At the r²SCAN level, Gd5O4(SeO3)2Cl3 (C2/m) shows an n-type DOS effective mass of 6.0 m_e, an effective DOS Nc (T = 300 K) of 3.7e+20 cm^-3, an energy separation to the next conduction band of the same spin of 0.01 eV, a hole effective mass mh* of 2.2 m_e, a density of states effective mass of holes of 5.1 m_e and a NV (300 K) of 2.9e+20 cm^-3. According to r²SCAN, KLi₃B₄O₈ (#148) has an n-type DOS effective mass of 0.76 m_e, an effective DOS Nc (T = 300 K) of 1.6e+19 cm^-3, a gap to the next-higher conduction band of 1.06 eV, a hole effective mass mh* of 12 m_e, a density of states effective mass of holes of 12 m_e and a NV (300 K) of 1.1e+21 cm^-3. According to r2SCAN+rVV10, Tl₃Tm₂YS₆ (#12) has an n-type DOS effective mass of 1.9 m_e, an effective DOS Nc (T = 300 K) of 6.7e+19 cm^-3, a gap to the next-higher conduction band of 0.28 eV, a hole effective mass mh* of 0.36 m_e, a density of states effective mass of holes of 0.42 m_e and a NV (300 K) of 6.7e+18 cm^-3. At the r2SCAN+U level, CaCo3Si4O12 (P1) shows an n-type DOS effective mass of 14 m_e, an effective DOS Nc (T = 300 K) of 1.3e+21 cm^-3, an energy separation to the next conduction band of the same spin of 0.53 eV, a density of states effective mass of holes of 19 m_e, a NV (300 K) of 2.1e+21 cm^-3 and a VB1–VB2 splitting in the spin channel of the VBM of 0.08 eV. According to r2SCAN+rVV10, RbBaInP₂ (#12) has an n-type DOS effective mass of 0.23 m_e, an effective DOS Nc (T = 300 K) of 2.7e+18 cm^-3, a gap to the next-higher conduction band of 0.60 eV, a hole effective mass mh* of 0.59 m_e, a density of states effective mass of holes of 1.8 m_e and a NV (300 K) of 6.2e+19 cm^-3. According to r2SCAN+U, Mn₅O₈ (#12) has an n-type DOS effective mass of 6.8 m_e, an effective DOS Nc (T = 300 K) of 4.4e+20 cm^-3, an energy separation to the next conduction band of the same spin of 0.19 eV, a hole effective mass mh* of 2.3 m_e, a density of states effective mass of holes of 3.4 m_e and a NV (300 K) of 1.6e+20 cm^-3. According to r²SCAN, CaPd3F9 (Cc) has an n-type DOS effective mass of 7.1 m_e, an effective DOS Nc (T = 300 K) of 4.7e+20 cm^-3, an energy separation to the next conduction band of the same spin of 0.17 eV, a hole effective mass mh* of 17 m_e, a density of states effective mass of holes of 12 m_e and a NV (300 K) of 9.9e+20 cm^-3. According to r2SCAN+rVV10, C₇H₁₀S₂ (#43) has an n-type DOS effective mass of 5.2 m_e, an effective DOS Nc (T = 300 K) of 3e+20 cm^-3, a gap to the next-higher conduction band of 0.00 eV, a hole effective mass mh* of 5.0 m_e, a density of states effective mass of holes of 4.1 m_e and a NV (300 K) of 2.1e+20 cm^-3.